Calculated properties

When Co2MnP2W (Pmn21, #31) is calculated with DFT (PBEsol) (remark: another spin order may be lower), the total magnetic moment per formula unit is 3.12 μB.